AgLa₃SiS₇ (P6₃), missing S atom, 6c site (0.12, 0.59, 0.77) | r2SCAN with HSE06 band edges (remark: further charges may be stable) | transition level (2+/0) above Ev: 1.57 eV | transition level (2+/0) below Ec: 1.23 eV
AuBaSeF (Cmme), holes | r2SCAN + spin-orbit coupling | thermopower S with 1e+18 carriers/cm³ at 900 K: 587 μV/K | thermopower S with 1e+19 carriers/cm³ at 900 K: 389 μV/K | thermopower S with 1e+20 carriers/cm³ at 900 K: 200 μV/K | thermopower S with 1e+21 carriers/cm³ at 900 K: 96 μV/K
AgRhTi₄, (110)-oriented film, thickness t ≈ 8 Å | PBEsol (remark: doubtful: the cells may be in different spin or electronic states, so their differences needn't come from the stated change) | electronic density of states near the Fermi level (within about 0.2 eV): 1.265 states/eV per atom
PdLaSb₂ (P4/nmm) | PBEsol + spin-orbit coupling | energy of the highest-frequency phonon mode: 21 meV
BaSrNBr (R3̄m) | PBEsol | G_Hill: 24.02 GPa | isotropic Young's modulus in the Voigt–Reuss–Hill (VRH) scheme: 61.45 GPa | elastic constant C11: 78.03 GPa | elastic constant C12: 29.70 GPa | elastic constant C13: 28.67 GPa
Hg₂Na₂CsF₇ (I4/mmm) | r2SCAN | energy above the convex hull: 22 meV atom⁻¹ | E_coh: 3.11 eV per atom | ρ_calc: 5.92 g/cm3 | ΔEf with SOC: -2.273 eV per atom
SnSb3 (Pmm2) | r2SCAN+rVV10 | calculated band gap Eg: 0.00 eV
Ta₂MnZnO₈ (C2) | r2SCAN+U | Curie-Weiss temperature θCW: 19 K
AlGaAsP (R3m) | strained cells' stresses (r2SCAN) | longitudinal modulus used as AMSET input: 147 GPa
Zn₂Cr₅P₆O₂₄ (P1̄) | Boltzmann equation in r2SCAN+U | relative contribution of phonon coherences to the lattice thermal conductivity at room temperature (BTE, r2SCAN+U): 11.00 % | average frequency-normalised phonon broadening at room temperature from r2SCAN+U Boltzmann transport calculations: 1.60 %
MoGaO₄F (P4/nmm), under 8 GPa pressure | GW (G₀W₀@HSE06) | calculated band gap Eg: 5.97 eV
niobium disulphide (R3̄m) | GFN1-xTB (tight binding) | mean atomic volume: 16.0 Å3/atom
AuPd₅ (P4/mmm) | EAM (force field) | bulk modulus B: 187 GPa
InNbH5 (Imma) | vdW-DF-cx | calculated band gap Eg: 0.00 eV
CuP₄N₇ (Pmn2₁) | r2SCAN + spin-orbit coupling | spin splitting ΔEVB: 0.00 meV | spin splitting of the conduction band: 4 meV
InPtPdSr (R3m) | r2SCAN | interband part of Im ε(ω) at a photon energy of 3 eV: 6.4 | interband part of Im ε(ω) at a photon energy of 5 eV: 3.8
ScTi4Fe5 (P4/mmm) | r2SCAN | DOS at EF: 0.21 per eV per atom
Cu₂AgCo₃ (Pm) | EAM (force field) | bulk modulus B: 131 GPa
Mo₇Ta (P4/mmm) | r2SCAN | net magnetization: 0.00 μB/atom
Na2Ba2UO2S4 (P-1) | r2SCAN shifted to the HSE06 gap | refractive index at 589 nm in a direction 21° from the a axis: 2.10 | RI at 589 nm (42° from the c axis): 2.31 | index of refraction at 53° to the b-axis for a wavelength of 589 nm: 2.41
CdZn7Se8 (F-43m) | r2SCAN | Fröhlich α for holes: 0.93 | electron polaron coupling constant α: 0.39
LaPSe4 (P21/m) | r2SCAN+rVV10 | electron effective mass: 0.82 m_e
ZrY₂CaO₆ (R3), N replacing O, Wyckoff site 9b, x = 0.01, y = 0.37, z = 0.78 | r2SCAN with HSE06 band edges | zero-phonon line for electron capture in charge state 0: 3.89 eV
Ni₃K₂Se₄ (Fddd), (010) face, 5.2 Å thin film | r2SCAN | E_vac − E_VBM: 3.47 eV